ZnInAlTe4 (I-4) was studied in r²SCAN, where its Kurtz–Perry effective second-harmonic generation coefficient d$_{KP}$ equals 55.7 pm/V, its d$_{max}$ for E(2ω) ∥ E(ω) equals 76.1 pm/V and its Miller's ratio equals 0.161 pm/V.
Within r²SCAN, AlS$_5$ScSr$_2$ (Cmc2$_1$) is found to have a Kurtz–Perry effective second-harmonic generation coefficient d$_{KP}$ of 3.09 pm/V, a d$_{max}$ for E(2ω) ∥ E(ω) of 4.60 pm/V and a Miller's ratio of 0.045 pm/V.
Within r²SCAN, ordered WSe$_{1.5}$S$_{0.5}$ (P$\bar{6}$m2) is found to have a Kurtz–Perry effective second-harmonic generation coefficient d$_{KP}$ of 5.81 pm/V, a d$_{max}$ for E(2ω) ∥ E(ω) of 8.41 pm/V and a Miller's ratio of 0.005 pm/V.
Within r²SCAN, Bi$_2$CaO$_6$Zr (R3) is found to have a Kurtz–Perry effective second-harmonic generation coefficient d$_{KP}$ of 7.99 pm/V, a d$_{max}$ for E(2ω) ∥ E(ω) of 10.6 pm/V and a Miller's ratio of 0.119 pm/V.
Within r²SCAN, BaMgSiO4 (P63) is found to have a Kurtz–Perry effective second-harmonic generation coefficient d$_{KP}$ of 0.79 pm/V, a d$_{max}$ for E(2ω) ∥ E(ω) of 1.31 pm/V and a Miller's ratio of 0.136 pm/V.
half-Heusler DyNiSb was studied in r²SCAN, where its Kurtz–Perry effective second-harmonic generation coefficient d$_{KP}$ equals 172 pm/V, its d$_{max}$ for E(2ω) ∥ E(ω) equals 236 pm/V, its refractive index (RI) equals 4.099 and its Miller's ratio equals 0.044 pm/V.
Nd$_3$O$_7$Ta (C222$_1$) was studied in r²SCAN, where its Kurtz–Perry effective second-harmonic generation coefficient d$_{KP}$ equals 0.14 pm/V, its d$_{max}$ for E(2ω) ∥ E(ω) equals 0.19 pm/V and its Miller's ratio equals 0.004 pm/V.
lithium hexafluorosilicate (P321) was studied in r²SCAN, where its Kurtz–Perry effective second-harmonic generation coefficient d$_{KP}$ equals 0.00 pm/V, its d$_{max}$ for E(2ω) ∥ E(ω) equals 0.01 pm/V and its Miller's ratio equals 0.005 pm/V.
PSbSr$_2$Zn (Cmc2$_1$) was studied in r²SCAN, where its Kurtz–Perry effective second-harmonic generation coefficient d$_{KP}$ equals 12.8 pm/V, its d$_{max}$ for E(2ω) ∥ E(ω) equals 19.6 pm/V and its Miller's ratio equals 0.028 pm/V.
Within r2SCAN+rVV10, cadmium diarsenide (I4$_1$22) is found to have a Kurtz–Perry effective second-harmonic generation coefficient d$_{KP}$ of 0.00 pm/V and a d$_{max}$ for E(2ω) ∥ E(ω) of 0.00 pm/V.
Ba$_3$Nb$_6$O$_{26}$Si$_4$ (P$\bar{6}$2m) was studied in r²SCAN, where its Kurtz–Perry effective second-harmonic generation coefficient d$_{KP}$ equals 0.99 pm/V, its d$_{max}$ for E(2ω) ∥ E(ω) equals 1.43 pm/V and its Miller's ratio equals 0.029 pm/V.
GeP$_2$Se$_6$ (R3) was studied in r²SCAN, where its Kurtz–Perry effective second-harmonic generation coefficient d$_{KP}$ equals 19.8 pm/V, its d$_{max}$ for E(2ω) ∥ E(ω) equals 38.3 pm/V and its Miller's ratio equals 0.029 pm/V.
Within r²SCAN, cesium lithium molybdate (F$\bar{4}$3m) is found to have a Kurtz–Perry effective second-harmonic generation coefficient d$_{KP}$ of 1.15 pm/V, a d$_{max}$ for E(2ω) ∥ E(ω) of 1.57 pm/V, a refractive index (RI) of 1.57 and a Miller's ratio of 0.366 pm/V.
Ba$_3$O$_9$Sc$_2$Te (P6$_3$mc) was studied in r²SCAN, where its Kurtz–Perry effective second-harmonic generation coefficient d$_{KP}$ equals 0.67 pm/V, its d$_{max}$ for E(2ω) ∥ E(ω) equals 0.80 pm/V and its Miller's ratio equals 0.026 pm/V.